With DFT (PBEsol), we obtain for cubic perovskite FeLaO3 (remark: another spin order may be lower) a total spin moment of 3.26 μB per formula unit. With v2-sregTM, we obtain for AlGa2Mn5 in I4/mmm, No. 139 (remark: not the ground state) a net moment of 9.70 μB/formula unit. Calculations on BiCd2ScLaLi2SbAs2 in P3m1, No. 156 with r2SCAN meta-GGA yield a total magnetic moment of 0.00 μB/formula unit. With r2SCAN+U+rVV10, we obtain for MoTlH2Cl8 in P-1, No. 2 a magnetic moment per formula unit of 1.00 μB. Calculations on Ca4PBr5 in C2/m with r2SCAN+rVV10 yield a net moment of 0.00 μB/formula unit. With r2SCAN+rVV10, we obtain for RbScSe2 in R-3m a net magnetic moment of 0.00 μB per formula unit. With WC, we obtain for NiFe2Mn in P3m1, No. 156 (remark: doubtful; another spin order may be lower) a total spin moment of 2.14 μB per formula unit. Calculations on Al8SrBa3 in R3m, No. 160 with r2SCAN meta-GGA yield a magnetic moment of 0.00 μB per formula unit.